We ran OFR2 on MnRu₃ in No. 194 and found that its cell volume V is 103.4 Å³ and its number of atoms in the cell is 8.
When AlGe₂Sb in No. 122 is calculated with r²SCAN, the cell volume (Z = 4) is 422.7 Å³.
When Ca2Nb2O7 in Pna21 is calculated with r²SCAN, the volume of the conventional unit cell (44 atoms) is 572.0 Å³.
When cubic antiperovskite AsNSr₃ is calculated with GGA-PBE, the unit-cell volume is 133.7 Å³ and the number of atoms in the cell is 5.
When MgO₆Ta₂ in No. 38 is calculated with r²SCAN, the unit cell volume is 306.4 Å³ and the number of atoms in the cell is 18.
When TiCoNi2 in P4/mmm is calculated with mBEEF, the conventional cell volume (4 atoms) is 45.17 Å³.
We ran r2SCAN+rVV10 on CGe₂Si₂Sn in No. 156 and found that its unit cell volume (Z = 1) is 109.4 Å³ and its volume per atom is 18.24 Å³.
When AsHgP in No. 160 is calculated with PBE0 (remark: doubtful: it relaxed to a cell whose proportions differ from the given one's by over 8%), the volume of the unit cell (hexagonal axes, 9 atoms) is 240.9 Å³.
When O₃SeSr in No. 11 is calculated with r²SCAN, the unit cell volume (10 atoms) is 153.5 Å³ and the volume per atom is 15.35 Å³.
When AgBi₂La in No. 129 is calculated with r2SCAN+rVV10, the volume of the conventional unit cell (Z = 2) is 224.6 Å³.
When HfO₄RbSc in No. 11 is calculated with HSE, the conventional cell volume is 237.3 Å³ and the number of formula units Z is 2.
We ran TM on AsBr₂Ca₃Cl in No. 123 and found that its unit-cell volume (Z = 1) is 197.9 Å³.
We ran MACE-MPA-0 (machine-learned potential) on NbNi in P4/nmm and found that its unit cell volume (Z = 2) is 58.08 Å³ and its volume per atom is 14.52 Å³.
We ran rev-vdW-DF2 on Sb2Ga2STe4Se in Cm and found that its cell volume V (20 atoms) is 560.0 Å³.
When Ag₂Mg₂Sr in No. 139 is calculated with MS-PBEl, the cell volume V (10 atoms) is 253.6 Å³.
We ran r2SCAN+rVV10 on CaCl₆Cs₄ in No. 167 and found that its volume of the conventional unit cell (hexagonal axes, 66 atoms) is 2379 Å³.
When GaIn₃Mg₁₂Zn₂ in No. 174 is calculated with HSE, the volume of the unit cell is 384.0 Å³ and the number of formula units Z is 1.
We ran r²SCAN on Cd3Sn2Se2Te3 in C2/m and found that its unit cell volume is 557.9 Å³, its number of formula units Z is 2 and its volume per atom is 27.89 Å³.
When FeSb2 in I4/mcm is calculated with r²SCAN, the unit-cell volume (12 atoms) is 246.5 Å³.
When LuCoGe3 in I4mm is calculated with GGA-PBEsol, the cell volume V (10 atoms) is 168.3 Å³.
When Cu₂IrMn₃Si₆ in No. 12 is calculated with r²SCAN, the conventional cell volume is 274.9 Å³, the number of atoms in the cell is 24 and the volume per atom is 11.46 Å³.
We ran HSE on Cs₂F₆InNa in No. 225 and found that its volume of the conventional unit cell is 723.2 Å³ and its number of formula units Z is 4.
We ran r²SCAN on Al₁₁Zr₄ in No. 139 and found that its cell volume V is 539.4 Å³, its number of formula units Z is 2 and its volume per atom is 17.98 Å³.
When GaMn₂Pd₂Zn in No. 123 is calculated with r²SCAN, the unit-cell volume is 173.2 Å³ and the number of atoms in the cell is 12.
We ran PET-OMat-S (machine-learned potential) on CoCu₂Ni in No. 156 and found that its unit cell volume is 45.21 Å³, its number of formula units Z is 1 and its volume per atom is 11.30 Å³.
We ran GGA-PBEsol on VAu2 in Cmcm and found that its volume of the unit cell is 192.2 Å³ and its number of atoms in the cell is 12.
When CsCuMo2O8 in P-3 is calculated with r2SCAN+U, the unit cell volume (Z = 1) is 208.1 Å³ and the volume per atom is 17.34 Å³.
When Ba3EuTa2O9 in P-3m1 is calculated with r²SCAN, the unit cell volume (15 atoms) is 229.3 Å³ and the volume per atom is 15.29 Å³.
When N₂NaTa in No. 122 is calculated with r²SCAN, the volume of the conventional unit cell (Z = 4) is 249.6 Å³ and the volume per atom is 15.60 Å³.
We ran PBE+D3(BJ) on ordered Sn₀.₅Ge₀.₅Se₂ in No. 82 and found that its volume of the conventional unit cell is 340.5 Å³ and its number of atoms in the cell is 12.
We ran GGA-PBE on Zn2STe in P3m1 and found that its volume of the unit cell is 98.87 Å³ and its number of formula units Z is 1.
When Sc4B3Bi in P-1 is calculated with r²SCAN, the volume of the unit cell is 1066 Å³ and the number of formula units Z is 8.